[phonons alone in r²SCAN, at 300 K] ZrTiAs in I4/mmm: electronic mean free path ℓ at T = 300 K from r²SCAN, with any spin–orbit coupling correction included = 9.4 nm, phonon-limited electrical resistivity at 300 K = 20.25 μΩ·cm